DFT results

Calculations on Ni<sub>6</sub>GeSi<sub>2</sub> in P-62m with SevenNet-0 (machine-learned potential) yield a unit cell volume (9 atoms) of 103.5 Å³ and a volume per atom of 11.50 Å³.
With r2SCAN+U, we obtain for β-LiVO(AsO<sub>4</sub>) a unit cell volume (32 atoms) of 363.2 Å³.
With EAM (force field), we obtain for L1₁-ordered PtCu a unit cell volume (hexagonal axes) of 76.86 Å³ and a number of formula units Z of 3.
Calculations on Cs<sub>4</sub>RhO<sub>4</sub> in I4/m with MACE-MPA-0 (machine-learned potential) (remark: not the ground state) yield a unit cell volume (18 atoms) of 462.1 Å³.
With r2SCAN+rVV10, we obtain for FeNiCu<sub>2</sub> in P4mm a unit cell volume of 44.85 Å³ and a number of formula units Z of 1.
With r2SCAN, we obtain for Zr<sub>3</sub>Cu<sub>5</sub> in P2<sub>1</sub> a unit cell volume (80 atoms) of 1262 Å³.
With r2SCAN+rVV10, we obtain for TlOs<sub>3</sub>O<sub>9</sub> in P6/mmm a unit cell volume of 169.7 Å³ and a number of formula units Z of 1.
With SevenNet-0 (machine-learned potential), we obtain for Nb<sub>6</sub>PbGe in P-6m2 a unit cell volume of 148.4 Å³ and a number of atoms in the cell of 8.
Calculations on Y<sub>5</sub>Pd<sub>2</sub>Te<sub>2</sub> in Cmce with PBEsol yield a unit cell volume of 913.7 Å³ and a number of atoms in the cell of 36.
With PBE0, we obtain for Cu<sub>3</sub>PSe<sub>4</sub> in Pmn2<sub>1</sub> a unit cell volume (16 atoms) of 332.0 Å³.
Calculations on Pt<sub>3</sub>CoGe<sub>4</sub> in Pm with r2SCAN+rVV10 yield a unit cell volume of 122.4 Å³, a number of formula units Z of 1 and a volume per atom of 15.29 Å³.
With r2SCAN, we obtain for Y<sub>3</sub>Ru<sub>2</sub>Cd in P4/mmm a unit cell volume of 130.8 Å³ and a number of formula units Z of 1.
With r2SCAN, we obtain for Bi<sub>2</sub>CdZrO<sub>6</sub> in R3 a unit cell volume (hexagonal axes, Z = 3) of 445.5 Å³.
With LDA, we obtain for Cs<sub>2</sub>TiF<sub>6</sub> in P-3m1 a unit cell volume of 150.5 Å³ and a number of atoms in the cell of 9.
With PET-OMat-S (machine-learned potential), we obtain for Sn<sub>3</sub>S in R-3c a unit cell volume (hexagonal axes, Z = 6) of 649.0 Å³.
Calculations on BaSrZr2O6 in P4/mmm with PBEsol yield a unit cell volume of 144.2 Å³ and a number of formula units Z of 1.
Calculations on Pd<sub>2</sub>Ge in P6<sub>3</sub>/mmc with r2SCAN yield a unit cell volume of 89.81 Å³, a number of atoms in the cell of 6 and a volume per atom of 14.97 Å³.
Calculations on V2Co in I4/mcm with HSE03 yield a unit cell volume of 146.3 Å³, a number of atoms in the cell of 12 and a volume per atom of 12.19 Å³.
With SevenNet-l3i5 (machine-learned potential), we obtain for Zr<sub>2</sub>S<sub>3</sub> in C2/m a unit cell volume of 412.4 Å³ and a number of atoms in the cell of 20.
Calculations on LuAlTa<sub>2</sub>O<sub>8</sub> in P2 with PBE yield a unit cell volume (Z = 1) of 139.3 Å³.
Calculations on BaYbMnSe<sub>3</sub> in Cmcm with r2SCAN+rVV10 yield a unit cell volume of 642.0 Å³, a number of formula units Z of 4 and a volume per atom of 26.75 Å³.
Calculations on Cs<sub>3</sub>RbI<sub>4</sub> in Im-3m with PET-MAD-S 1.6 (machine-learned potential) yield a unit cell volume of 759.6 Å³ and a number of atoms in the cell of 16.
Calculations on NaCl-type KI with MS2 yield a unit cell volume of 355.7 Å³, a number of formula units Z of 4 and a volume per atom of 44.46 Å³.
With r2SCAN+rVV10, we obtain for CsMgI3 in P63/mmc a unit cell volume (10 atoms) of 400.7 Å³.
With PBE, we obtain for VWCN in Pmm2 a unit cell volume (Z = 1) of 38.67 Å³ and a volume per atom of 9.667 Å³.
With r2SCAN, we obtain for YIr3B2 in P6/mmm a unit cell volume of 80.22 Å³ and a number of formula units Z of 1.
Calculations on Cr<sub>3</sub>CAs in I4/mcm with r2SCAN yield a unit cell volume of 238.4 Å³ and a number of formula units Z of 4.
Calculations on spinel CuGa<sub>2</sub>O<sub>4</sub> with r2SCAN (remark: doubtful: the cell's symmetry or starting geometry may have kept it from a lower structure) yield a unit cell volume of 576.1 Å³ and a number of formula units Z of 8.
With PBEsol, we obtain for CsLiGeF<sub>6</sub> in P312 a unit cell volume of 151.3 Å³ and a number of formula units Z of 1.
With r2SCAN, we obtain for NbAu2 in Immm a unit cell volume (6 atoms) of 103.5 Å³.
Calculations on MgZnSSe in P4/mmm with r2SCAN yield a unit cell volume of 73.23 Å³ and a number of atoms in the cell of 4.
Calculations on Ge<sub>3</sub>N<sub>4</sub> in I-43d with PBE yield a unit cell volume (28 atoms) of 324.8 Å³.